Calculated properties

Ba2AcZr3AsO8 (P4/nmm), interstitial H | the study of a defect in HSE06 (with r²SCAN's lattice and size correction) | EC − ED (HSE06) 0.71 eV | HSE06 defect acceptor level above the VBM 1.12 eV | distance of the deepest charge transition level from the closer band edge, calculated with HSE06 0.71 eV | HSE06 formation energy of H_i⁺ at the VBM (H2 gas reference) 0.45 eV